Computed values

r2SCAN meta-GGA run on AuCu2Pd2 [C2/m, No. 12] finished: E_above_hull = 26 meV atom⁻¹, energy of cohesion = 3.99 eV per atom, DOS at EF = 0.30 per eV per atom, bare Sommerfeld coefficient = 3.55 mJ/(mol K²), density = 12.6 g/cm^3, heat of formation with spin-orbit effects included = -0.117 eV per atom
r2SCAN meta-GGA run on SSc2 [P4/nmm, No. 129] finished: E_above_hull = 21 meV atom⁻¹, energy of cohesion = 5.06 eV per atom, DOS at EF = 0.45 per eV per atom, bare Sommerfeld coefficient = 3.21 mJ/(mol K²), density = 3.28 g/cm^3